First-principles data

Q: What does PBEsol+DMFT give for NbAgCo3Ni (R3m, #160) (under biaxial strain of -0.75% in the (0001) plane)?
A: The electronic specific heat coefficient Cel/T is 49.134 mJ/(mol K²).

Task: estimate the PBEsol+DMFT result for Hf4Mn2Fe5Co (C2/m, #12).
Answer: electronic specific heat coefficient Cel/T 67.20 mJ/(mol K²)

Q: What does PBEsol+DMFT give for Zr2VN2 (C2/m, #12)?
A: The electronic specific heat coefficient Cel/T is 5.895 mJ/(mol K²).

Task: estimate the PBEsol+DMFT result for NiAu5Sn6 (R-3).
Answer: electronic specific heat coefficient Cel/T 10.82 mJ/(mol K²)